First-principles data

crystal	symmetry	theory	Sommerfeld constant [mJ/(mol K²)]
Ni7Sn	P-6m2	PBEsol+DMFT	96.56